crystal; space group; case; functional; remark; result
Mn2VO4; P1; -; r2SCAN+U; -; "electrons per atom (filled shells, Mn 3d) 5.1; band centre from the valence band top (filled shells, Mn 3d) -3.50 eV; electrons per atom (filled shells, V 3d) 3.0; band centre from the valence band top (filled shells, V 3d) -3.68 eV; electrons per atom (filled shells, O 2p) 5.1; band centre from the valence band top (filled shells, O 2p) -4.77 eV"
cubic NiAl(110)/monoclinic ZnV2O6(001) junction; -; -; r2SCAN+rVV10; this method failed a lab check: work of separation; work of separation 1.08 J/m²
triclinic Pd3Na2O7; P-1, No. 2; -; r²SCAN; -; "hole mass (at 7° from [110]) 8.6 m_e; hole mass (at 16° from [101]) 32 m_e"
hexagonal RaAlBO3F2; P-62c, No. 190; temperature: 300, mass of: Ra, mass: 137.3; Boltzmann equation in r2SCAN, with Ra's mass set to 137.3; -; "share of the lattice thermal conductivity that is tunnelling between modes at 300 K by the Boltzmann equation in r2SCAN, with one element's mass changed 6.06 %; share of the heat-carrying phonons' scattering that is by four-phonon collisions at 300 K by the Boltzmann equation in r2SCAN, with one element's mass changed 11.6 %; free path beyond which half of the heat is carried at 300 K by the Boltzmann equation in r2SCAN, with one element's mass changed 19.7 nm; lattice thermal conductivity along a at 300 K by the Boltzmann equation in r2SCAN, with one element's mass changed 3.62 W/(m K); lattice thermal conductivity along b at 300 K by the Boltzmann equation in r2SCAN, with one element's mass changed 3.62 W/(m K); lattice thermal conductivity along c at 300 K by the Boltzmann equation in r2SCAN, with one element's mass changed 2.82 W/(m K)"
tetragonal UBaON2; P4/mmm, No. 123; -; r2SCAN shifted to the HSE06 gap with spin–orbit coupling; -; "computed onset above band gap 0.08 eV; onset of direct absorption at 10 per μm 2.18 eV; direct absorption at 589 nm 8.6 per μm; efficiency of an ideal solar cell 0.5 μm thick by direct absorption 30.9 %"
orthorhombic Al3Fe5; Cmmm, No. 65; -; r²SCAN; -; "states at the Fermi level per eV per atom of its element (Fe 3d) 0.81; states at the Fermi level per eV per atom of its element (Al 3p) 0.24"
orthorhombic CH4N4O2; Fdd2, No. 43; -; r2SCAN with spin–orbit coupling; -; "valence spin splitting 0.00 meV; conduction spin splitting 0.00 meV"
LiMnO(AsO4); P-1; -; r2SCAN+U+rVV10; -; "largest atomic moment 2.46 μB; magnetisation 0.00 T; lead of parallel spins over the best other order -18 meV per magnetic atom"
spinel cadmium chromite; -; -; HSEsol; -; computed band gap 3.81 eV
rhombohedral Au2PdBa; R-3m, No. 166; -; r²SCAN; -; "mean Bader charge (Ba) 1.39 e; mean Bader charge (Pd) -0.26 e; mean Bader charge (Au) -0.56 e"
Ruddlesden-Popper Sr2ZrO4; I4/mmm; -; r2SCAN shifted to the HSE06 gap; -; "refractive index at 589 nm (across c) 1.93; refractive index at 589 nm (along c) 1.97"
hexagonal La2Si3O9; P6_3/m, No. 176; -; HSE06; -; "computed least direct gap 6.31 eV; computed band gap with spin-orbit coupling 6.12 eV"
HfSn3S8; P2; -; GGA-PBEsol; -; formation energy -0.58 eV per atom
wurtzite zinc oxide; P6_3mc, No. 186; -2% (10-10) biaxial strain; PET-OMAD-S (machine-learned potential); -; "energy relative to the unstrained cell 5.277 meV/atom; mean in-plane stress, positive in tension -3.521 GPa"
tetragonal Rh5Cr; P4/mmm, No. 123; -; MS-B86bl; -; density of states within about 0.2 eV of the Fermi level 1.050 states/eV per atom
hexagonal Ru(0001)/trirutile MgTa2O6(101) junction; -; -; r2SCAN+rVV10; this method failed a lab check: work of separation; work of separation 0.96 J/m²
trigonal CrMgRbCsH6; P3m1, No. 156; spin-paired calculation; LDA; -; energy relative to the ferromagnetic start 725.2 meV per Cr atom
orthorhombic AuGeTe2; Pmm2, No. 25; -; r2SCAN+rVV10; -; "colour CIELAB (L*) 89; colour CIELAB (a*) 1; colour CIELAB (b*) 1; colour CIELAB (C*) 1"
rhombohedral Mg4NaAs3; R-3m, No. 166; -; r²SCAN; -; electron effective mass 0.25 electron masses
tetragonal InNbZr2(110); P4/mmm, No. 123; 7.5 Å thick film; r²SCAN; -; "mean distance to the nearest neighbour 2.936 Å; distance between the film's outermost nuclei 5.260 Å; shortest distance between two atoms 2.821 Å"
tetragonal Cu2BiLaO2Se2; P4mm, No. 99; point defect Sn_Bi, at the chemical potential limit most favorable to the defect; r2SCAN with HSE06 band edges; -; "formation energy with Fermi level at valence band top (charge 0) 2.24 eV; formation energy with Fermi level at valence band top (charge -1) 2.25 eV"
Y4CuZn3; P4/mmm; -; r²SCAN; -; "states at the Fermi level per eV per atom of its element (Y 4d) 1.16; states at the Fermi level per eV per atom of its element (Cu 3d) 0.092; states at the Fermi level per eV per atom of its element (Zn 3d) 0.020"
rhombohedral manganese(II) oxide (MnO); R-3m, No. 166; -2.4% (0001) biaxial strain; rigid-ion Morse (force field); doubtful; "energy relative to the unstrained cell 10.57 meV/atom; mean in-plane stress, positive in tension -6.694 GPa"
orthorhombic In6Mg5Ca; Immm, No. 71; -; r²SCAN; -; "shear modulus 20.1 GPa; Young's modulus 52.4 GPa; Poisson ratio 0.30; density 4.99 g/cm³; hydrostatic bulk modulus 44.5 GPa; universal anisotropy index 0.17"